DFT results

Crystal	Space group	Functional	Result
Al7GaO12	R-3, rhombohedral	r2SCAN	in-plane electron effective mass m*ab 0.42 m_0; me* along c 0.45 m_0
C9H11N3S2	P-1, triclinic	r2SCAN+rVV10	electron effective mass at 19° from the normal to the ab plane 1.3 m_0; effective electron mass at 11° to the a* axis 2.0 m_0; electron effective mass at 12° from the b axis 3.0 m_0
Tl3SrZn2F9	P-3m1	r2SCAN	in-plane electron effective mass m*ab 0.52 m_0; me* along c 0.50 m_0
CdPbSrO2Br2	Cm, monoclinic	r2SCAN	electron effective mass me* along the b direction 0.54 m_0; electron effective mass along the a axis 0.89 m_0; electron effective mass perpendicular to the ab plane 4.2 m_0
MnBO3	P21/m, monoclinic	r2SCAN+U	electron effective mass me* along the b direction 1.1 m_0; electron effective mass at 6° from the c axis 1.3 m_0; effective electron mass at 6° to the a* axis 7.1 m_0
AuMgNaTe2	P2/c, monoclinic	r2SCAN+rVV10	electron effective mass perpendicular to the ab plane 0.33 m_0; electron effective mass me* along the b direction 0.77 m_0; electron effective mass along the a axis 0.93 m_0
Y2Ag3SbSe6	C2/m	r2SCAN	electron effective mass me* along the b direction 0.18 m_0; electron effective mass at 5° from the c axis 0.72 m_0; effective electron mass at 5° to the a* axis 5.5 m_0
CaB2S4	R-3	r2SCAN	in-plane electron effective mass m*ab 1.4 m_0; me* along c 1.3 m_0
N2H7ZnPO4	P21/c, monoclinic	r2SCAN+rVV10	effective mass mn* for electrons 6° away from [10−1] 0.47 m_0; electron effective mass me* along the b direction 0.48 m_0; effective electron mass at 24° to the a* axis 0.49 m_0
CaEuBr4	P2/m	r2SCAN+rVV10	electron effective mass me* along the b direction 0.58 m_0; me* along c 0.73 m_0; electron effective mass along the a axis 1.7 m_0
C13H9BrN2O2	P21, monoclinic	r2SCAN+rVV10	electron effective mass me* along the b direction 5.1 m_0; me* (6° from [100]) 8.5 m_0; electron effective mass at 6° from the normal to the ab plane 23 m_0
Lu2CaO4	Pnma, orthorhombic	r2SCAN	electron effective mass me* along the b direction 0.56 m_0; me* along c 0.85 m_0; electron effective mass along the a axis 1.4 m_0